Simulation summary

Q: What does MACE-MPA-0 (machine-learned potential) give for hexagonal AuPt (P$\bar{6}$m2, #187)?
A: The unit cell volume is 33.64 Å³, the number of atoms in the cell is 2 and the volume per atom is 16.82 Å³.

Task: estimate the HSE result for CsCl-type cobalt monosilicide (Pm$\bar{3}$m, #221).
Answer: volume of the unit cell (2 atoms) 21.08 Å³

Task: estimate the r²SCAN result for rhombohedral V$_{8}$NbHf$_{3}$ (R3m, #160).
Answer: volume of the conventional unit cell (hexagonal axes) 583.2 Å³ and number of formula units Z 3

Task: estimate the r²SCAN result for tetragonal RhLaSbO (P4/nmm, #129).
Answer: unit cell volume (8 atoms) 161.4 Å³

Task: estimate the SevenNet-0 (machine-learned potential) result for tetragonal indium monosulfide (I4/mcm, #140).
Answer: conventional cell volume 417.8 Å³, number of atoms in the cell 16 and volume per atom 26.12 Å³

Q: What does r²SCAN give for rhombohedral potassium trichloride (R$\bar{3}$m, #166)?
A: The volume of the unit cell (hexagonal axes, 12 atoms) is 467.7 Å³ and the volume per atom is 38.97 Å³.

Task: estimate the B3LYP result for orthorhombic BaNaP$_{3}$O$_{9}$ (P2$_{1}$2$_{1}$2$_{1}$, #19).
Answer: unit cell volume 829.4 Å³ and number of formula units Z 4

Q: What does r²SCAN give for CsRbSc6Hf8N16 (P2/m)?
A: The unit cell volume (32 atoms) is 405.8 Å³.

Task: estimate the MACE-MPA-0 (machine-learned potential) result for tetragonal SnHfSr$_{2}$O$_{6}$ (I4/m, #87).
Answer: conventional cell volume (Z = 2) 275.4 Å³

Q: What does optPBE-vdW give for delta-Al$_{3}$Pd$_{2}$?
A: The cell volume is 81.85 Å³ and the number of atoms in the cell is 5.

Q: What does HISS give for triclinic GaIn$_{5}$AsP$_{3}$Sb$_{2}$ (P1, #1)?
A: The volume of the conventional unit cell is 329.4 Å³, the number of formula units Z is 1 and the volume per atom is 27.45 Å³.

Task: estimate the GGA-PBEsol result for orthorhombic Sn$_{2}$Ir$_{3}$Ti$_{3}$Li$_{3}$Si (Imm2, #44).
Answer: volume of the unit cell (24 atoms) 347.5 Å³ and volume per atom 14.48 Å³

Q: What does GGA-PBEsol give for trigonal ZnHgMgS$_{3}$ (P3m1, #156)?
A: The unit cell volume is 134.2 Å³ and the number of atoms in the cell is 6.

Q: What does GGA-PBEsol give for Ba2Ca2Au4As3P (Cm)?
A: The unit cell volume is 565.6 Å³, the number of formula units Z is 2 and the volume per atom is 23.57 Å³.

Q: What does r²SCAN give for hexagonal Zn$_{7}$Cd (P$\bar{6}$m2, #187)?
A: The cell volume V is 126.8 Å³ and the number of formula units Z is 1.

Task: estimate the r²SCAN result for A15 AuTa$_{3}$.
Answer: conventional cell volume 141.4 Å³, number of formula units Z 2 and volume per atom 17.68 Å³

Q: What does GGA-PBEsol give for tetragonal MgNaAs (P4/nmm, #129)?
A: The volume of the unit cell (Z = 2) is 136.4 Å³.

Q: What does r²SCAN+D3(BJ) give for TiZr2S2Se4 (C2/m)?
A: The unit-cell volume is 421.2 Å³ and the number of formula units Z is 2.

Task: estimate the r²SCAN result for hexagonal Ni$_{5}$Pu (P6/mmm, #191) (remark: doubtful).
Answer: unit cell volume 80.15 Å³, number of atoms in the cell 6 and volume per atom 13.36 Å³

Task: estimate the r²SCAN result for Mg2CdZnTe2O2 (Pm).
Answer: unit-cell volume 159.6 Å³ and number of atoms in the cell 8

Task: estimate the r²SCAN result for CsCu4Se3 (P4/mmm).
Answer: cell volume 168.3 Å³ and number of formula units Z 1

Task: estimate the GGA-PBEsol result for monoclinic Te$_{3}$SeO$_{8}$ (C2, #5).
Answer: volume of the conventional unit cell (Z = 2) 345.6 Å³

Task: estimate the GGA-PBEsol result for trigonal CrMo$_{2}$TaN$_{4}$ (P3m1, #156) (remark: doubtful).
Answer: cell volume 76.85 Å³ and number of atoms in the cell 8

Task: estimate the r²SCAN result for tetragonal Al$_{2}$CuRu$_{3}$ (P4/mmm, #123).
Answer: unit cell volume (6 atoms) 78.37 Å³

Q: What does GGA-PBEsol give for hexagonal Al$_{6}$FeSi$_{2}$ (P$\bar{6}$2m, #189)?
A: The conventional cell volume is 136.0 Å³ and the number of atoms in the cell is 9.

Task: estimate the r²SCAN result for tetragonal InY$_{2}$H (P4/nmm, #129).
Answer: unit cell volume (Z = 2) 176.3 Å³

Q: What does MACE-MPA-0 (machine-learned potential) give for orthorhombic Nb$_{2}$SrO$_{5}$ (Cmmm, #65)?
A: The cell volume V (16 atoms) is 207.9 Å³.

Q: What does r²SCAN+rVV10 give for trirutile nickel tantalate?
A: The unit cell volume is 201.4 Å³ and the number of formula units Z is 2.

Q: What does r²SCAN+rVV10 give for tetragonal SnTa$_{5}$As$_{4}$ (I4$_{1}$, #80)?
A: The conventional cell volume is 718.0 Å³ and the number of formula units Z is 4.

Task: estimate the SevenNet-l3i5 (machine-learned potential) result for K3SbS4 (I-43m).
Answer: cell volume V (16 atoms) 488.8 Å³

Task: estimate the r²SCAN+rVV10 result for tetragonal Al$_{2}$In$_{2}$LiAs$_{3}$Se$_{2}$ (I$\bar{4}$m2, #119).
Answer: unit cell volume 498.0 Å³ and number of atoms in the cell 20

Task: estimate the r²SCAN+rVV10 result for Zr5Ge2Sb2 (Cmcm).
Answer: volume of the conventional unit cell 731.2 Å³ and number of formula units Z 4